First-principles data

- TaP (P$\bar{6}$2m): PET-MAD-S 1.6 (machine-learned potential) volume of the unit cell 107.9 Å³, number of atoms in the cell 6
- RuCuAl6 (Fm-3m): PET-OMAD-S (machine-learned potential) volume of the unit cell (32 atoms) 455.7 Å³, volume per atom 14.24 Å³
- Sr$_{2}$SnSe$_{3}$ (P$\bar{3}$m1): MACE-MPA-0 (machine-learned potential) volume of the unit cell (6 atoms) 183.2 Å³
- ordered FeSn$_{0.5}$Si$_{0.5}$ (P$\bar{6}$m2): MACE-MPA-0 (machine-learned potential) volume of the unit cell (12 atoms) 185.7 Å³